Calculated properties

| Crystal | Space group | System | Method | Maximum power factor per unit relaxation time (PF/τ) at 300 K [×10¹⁰ W/(m K² s)] | Maximum power factor per unit relaxation time (PF/τ) at 600 K [×10¹⁰ W/(m K² s)] | Maximum power factor per unit relaxation time (PF/τ) at 900 K [×10¹⁰ W/(m K² s)] |
|---|---|---|---|---|---|---|
| LaBiO₄ | I4₁/a | holes | r2SCAN + SOC | 18 | 19 | 19 |